DFT results

rev-vdW-DF2 run on Ta2TeSe3 (space group R3m) finished: unit-cell volume (hexagonal axes) = 414.5 Å³, number of formula units Z = 3
GGA-PBEsol run on CoPdSi4 (space group P4/mmm) finished: unit-cell volume = 83.87 Å³, number of atoms in the cell = 6
MEAM (force field) run on Pd4Cu5 (space group I4/mmm) finished: unit-cell volume (Z = 2) = 228.3 Å³
SCAN+rVV10 run on CuTePSe (space group R3m) finished: unit-cell volume (hexagonal axes) = 283.4 Å³, number of formula units Z = 3
PBE+D3 run on beta-silicon carbide (remark: doubtful) finished: unit-cell volume = 82.76 Å³, number of atoms in the cell = 8
r²SCAN+rVV10 run on PaSiTe (space group I4/mmm) finished: unit-cell volume (12 atoms) = 289.2 Å³
PBE0 run on La3CuO2S3 (space group Pnma) finished: unit-cell volume (Z = 4) = 693.4 Å³
GGA-PBEsol run on Cu3SbTe4 (space group I-42m) finished: unit-cell volume (Z = 2) = 434.0 Å³, volume per atom = 27.12 Å³
r²SCAN+D3(BJ) run on In2TeSe (space group P-6m2) finished: unit-cell volume = 525.0 Å³, number of atoms in the cell = 16, volume per atom = 32.81 Å³
r²SCAN run on Na12Au2CuAgO8 (space group Amm2) finished: unit-cell volume = 840.9 Å³, number of formula units Z = 2
HSE06 run on bismuth chromite (space group Pnma) finished: unit-cell volume (20 atoms) = 230.8 Å³
r²SCAN+rVV10 run on thallium fluoride (space group Imm2) finished: unit-cell volume = 409.6 Å³, number of formula units Z = 10
r²SCAN run on SnSi3 (space group Cmcm) finished: unit-cell volume (16 atoms) = 374.5 Å³
r²SCAN run on monoclinic nickel diphosphide finished: unit-cell volume = 176.3 Å³, number of formula units Z = 4, volume per atom = 14.69 Å³
r²SCAN+rVV10 run on CsFeUSe3 (space group Cmcm) finished: unit-cell volume = 702.5 Å³, number of formula units Z = 4
GGA-PBEsol run on ScTiMn4 (space group P4/mmm) finished: unit-cell volume (6 atoms) = 76.59 Å³